DFT results

Task: estimate the r2SCAN with HSE06 band edges result for a Sb antisite on the S site (Sb_S) in enargite-type Cu3SbS4 (2a position (0, 0.18, 0.64), optimal growth conditions for forming this defect) (remark: further charges may be stable).
Answer: formation energy with Fermi level in mid gap 2.07 eV

Task: estimate the r2SCAN+rVV10 with HSE06 band edges result for a Cd antisite on the Hg site (Cd_Hg) in ordered Hg0.25Cd0.75Te [P-4m2] (under the most favorable growth conditions for the defect).
Answer: formation energy with Fermi level in mid gap -0.02 eV

Q: What does r2SCAN with HSE06 band edges give for a P-on-Si substitution (P_Si) in CaMgSi2O6 [C2/c] (under the most favorable growth conditions for the defect)?
A: The formation energy with Fermi level in mid gap is 0.28 eV.

Task: estimate the r2SCAN with HSE06 band edges result for interstitial H in LaCuTeS [P21/c] (in the growth that favours it most).
Answer: formation energy with Fermi level in mid gap 1.73 eV

Task: estimate the r2SCAN with HSE06 band edges result for a Ge-on-Sb substitution (Ge_Sb) in half-Heusler TiCoSb (under the most favorable growth conditions for the defect).
Answer: formation energy with Fermi level in mid gap 0.08 eV

Task: estimate the r2SCAN with HSE06 band edges result for Ni on Ga's site in AgCd2GaS4 [I-42m] (in the growth that favours it most) (remark: further charges may be stable).
Answer: formation energy with Fermi level in mid gap 0.93 eV

Q: What does r2SCAN+rVV10 with HSE06 band edges give for interstitial H in AgMg2AlTe4 [I-42m] (in the growth that favours it most)?
A: The formation energy with Fermi level in mid gap is 1.69 eV.

Task: estimate the r2SCAN with HSE06 band edges result for N on Se's site in Nb2Pd3Se8 [Pbam] (site 4g at 0.03 0.84 0, in the growth that favours it most).
Answer: formation energy with Fermi level in mid gap 2.66 eV

Task: estimate the r2SCAN+rVV10 with HSE06 band edges result for an O-on-Cl substitution (O_Cl) in ICl3 [P2_1/c] (position 4e, fractional coordinates 0.25, 0.75, 0.3, with the crystal's decomposition phases as atomic reservoirs).
Answer: formation energy with Fermi level in mid gap 1.79 eV

Q: What does r2SCAN with HSE06 band edges give for an Al-on-Be substitution (Al_Be) in K2Na4Be2O5 [P4_2/mnm] (under the most favorable growth conditions for the defect)?
A: The formation energy with Fermi level in mid gap is 1.17 eV.

Task: estimate the r2SCAN with HSE06 band edges result for a missing As atom (v_As) in Ti2Ir2BiAs [Pm] (1b site (0.62, 0.5, 0.39), under growth conditions most favorable to the defect) (remark: further charges may be stable).
Answer: formation energy with Fermi level in mid gap 3.86 eV

Task: estimate the r2SCAN with HSE06 band edges result for a Ga self-interstitial (Ga_i) in Sc3Ga5O12 [Ia-3d] (under the most favorable growth conditions for the defect) (remark: further charges may be stable).
Answer: formation energy with Fermi level in mid gap 2.65 eV

Q: What does r2SCAN with HSE06 band edges give for a Se-on-P substitution (Se_P) in Cu4SnP10 [R3m] (9b site (0.16, 0.84, 0.83), under growth conditions most favorable to the defect)?
A: The formation energy with Fermi level in mid gap is 0.77 eV.

Task: estimate the r2SCAN+rVV10 with HSE06 band edges result for Dy on Al's site in Al2Se3 [Cc] (site 4a at 0.03 0.25 0.5, in the growth that favours it most).
Answer: formation energy with Fermi level in mid gap 1.53 eV

Task: estimate the r2SCAN with HSE06 band edges result for an O self-interstitial (O_i) in monoclinic RbTaO3 [C2/m] (under the most favorable growth conditions for the defect).
Answer: formation energy with Fermi level in mid gap 1.53 eV

Task: estimate the r2SCAN with HSE06 band edges result for interstitial Ta in Ba5Ta4O15 [P-3m1] (in the growth that favours it most) (remark: further charges may be stable).
Answer: formation energy with Fermi level in mid gap -4.91 eV

Task: estimate the r2SCAN with HSE06 band edges result for an Er-on-La substitution (Er_La) in La2NBr2F [Ibam] (under the most favorable growth conditions for the defect).
Answer: formation energy with Fermi level in mid gap 0.46 eV

Q: What does r2SCAN with HSE06 band edges give for a N-on-O substitution (N_O) in alpha-Bi2O3 [P2_1/c] (Wyckoff 4e, fractional coordinates (0.28, 0.2, 0.21), defect formation energy minimized over allowed chemical potentials)?
A: The formation energy with Fermi level in mid gap is 2.64 eV.

Q: What does r2SCAN with HSE06 band edges give for an O-on-N substitution (O_N) in Zn2GaPN4 [I-4] (μ_i fixed by the host's decomposition phases) (remark: further charges may be stable)?
A: The formation energy with Fermi level in mid gap is 0.26 eV.

Q: What does r2SCAN with HSE06 band edges give for O vacancy in Sr2Sc2(B2O5)(BO3)2 [P-1] (site 2i at 0.04 0.24 0.56, in the growth that favours it most)?
A: The formation energy with Fermi level in mid gap is 1.09 eV.

Q: What does r2SCAN with HSE06 band edges give for a missing S atom (v_S) in B2CS [I-42d] (under the most favorable growth conditions for the defect) (remark: further charges may be stable)?
A: The formation energy with Fermi level in mid gap is 2.74 eV.

Task: estimate the r2SCAN+rVV10 with HSE06 band edges result for a Ho-on-Au substitution (Ho_Au) in AuPS4 [P-1] (1h position, fractional coordinates 0.5, 0.5, 0.5, optimal growth conditions for forming this defect).
Answer: formation energy with Fermi level in mid gap 1.46 eV

Task: estimate the r2SCAN with HSE06 band edges result for a missing N atom (v_N) in SrTiN2 [P4/nmm] (2a position (0.75, 0.25, 0), optimal growth conditions for forming this defect).
Answer: formation energy with Fermi level in mid gap -0.19 eV

Task: estimate the r2SCAN with HSE06 band edges result for a Ho-on-Zn substitution (Ho_Zn) in brannerite-type ZnV2O6 (under the most favorable growth conditions for the defect) (remark: further charges may be stable).
Answer: formation energy with Fermi level in mid gap 0.18 eV